DFT results

Q: What does DFT (r2SCAN) give for 193Ir Mössbauer spectroscopy of IrMnTiSi (F-43m)?
A: The Ir isomer shift δ (vs. Ir metal) is 0.57 mm/s and the quadrupolar splitting for Ir is 0.00 mm/s.

Task: estimate the DFT (r2SCAN) result for 193Ir Mössbauer spectroscopy of In5Ir2Sc4 (P2/m).
Answer: Ir isomer shift δ (vs. Ir metal) 1.29 mm/s

Task: estimate the DFT (r2SCAN) result for 193Ir Mössbauer spectroscopy of PdIr2Mg2Sc5 (P4/mbm).
Answer: Ir isomer shift δ (vs. Ir metal) 2.84 mm/s

Task: estimate the DFT (r2SCAN) result for 193Ir Mössbauer spectroscopy of Al2GaIr2NiHf3 (Amm2).
Answer: Ir isomer shift δ (vs. Ir metal) 1.47 mm/s

Q: What does DFT (r2SCAN) give for 193Ir Mössbauer spectroscopy of Pt3Ir2Ti4 (C2/m)?
A: The Ir isomer shift δ (vs. Ir metal) is 1.02 mm/s.

Q: What does DFT (r2SCAN) give for the 193Ir Mössbauer spectrum of Ir2AgGa2 (P4/mbm)?
A: The Ir isomer shift δ (vs. Ir metal) is -0.66 mm/s.

Task: estimate the DFT (r2SCAN) result for 193Ir Mössbauer spectroscopy of GaIrMnCr (F-43m).
Answer: Ir isomer shift δ (vs. Ir metal) 0.01 mm/s and quadrupolar splitting for Ir 0.00 mm/s

Task: estimate the DFT (r2SCAN) result for 193Ir Mössbauer spectroscopy of IrNbTaZr (F-43m).
Answer: Ir isomer shift δ (vs. Ir metal) 1.29 mm/s and quadrupolar splitting for Ir 0.00 mm/s